Calculated properties

hexagonal TmNb3MoS8 (space group #194) was studied in r2SCAN meta-GGA, where its D_calc equals 5.25 g/cc and its energy relative to the most stable decomposition products equals 25 meV/atom. The (100) surface of FeSn2 (space group I4/mcm) (ending in Sn over Fe) was studied in r2SCAN meta-GGA, where its surface relaxation Δz of the outer Sn atoms (relative to the slab center, outward positive) equals 0.08 Å. Within HSE03, orthorhombic Ba3Au3Ag2(110) surface (space group #63) (8.8 Å slab) is found to have a near-Fermi-level density of states (DOS, window half-width ≈ 0.2 eV) of 0.540 states/eV per atom. Within HISS, triclinic Hf4CN2 (space group #1) (P1 ordered phase, 75% dissimilar pairs) (remark: doubtful: it includes the strain energy of another functional's geometry) is found to have a ΔE relative to the C2/m configuration of -24.14 meV/atom.